First-principles data

Task: estimate the DFT (r2SCAN) result for FeB-type zirconium monogermanide.
Answer: phonon-limited resistivity at 300 K along the best direction 25.02 μΩ cm

Q: What does DFT (r2SCAN) give for BeZr4SiB6 (Pmm2, orthorhombic)?
A: The phonon-limited resistivity at 300 K along the best direction is 9.01 μΩ cm, the ratio of the highest to the lowest resistivity by direction is 1.34, the phonon-limited resistivity at 77 K by Ziman's formula in r2SCAN is 0.67 μΩ cm, the rise of the phonon-limited resistivity with temperature at 300 K in r2SCAN is 0.479 % per K, the Drude lifetime of the electrons at 300 K in r2SCAN is 34.0 fs and the plasma energy in r2SCAN is 3.73 eV.